Calculated properties

HSE06 gives MoCr4N3 (P6_3/mmc, #194) (remark: not the ground state; doubtful) a calculated band-gap energy of 0.00 eV.

HSEsol predicts that CaZn3O4 (R3m) has a calculated band-gap energy of 2.56 eV.